Free carriers (electrons) in monoclinic TiGe$_{2}$O$_{6}$ (C2/c) was studied in HSE06+SOC, where its maximum power factor divided by relaxation time at 300 K equals 8.2 ×10¹⁰ W/(m K² s), its maximum power factor divided by relaxation time at 600 K equals 14 ×10¹⁰ W/(m K² s) and its maximum power factor divided by relaxation time at 900 K equals 16 ×10¹⁰ W/(m K² s).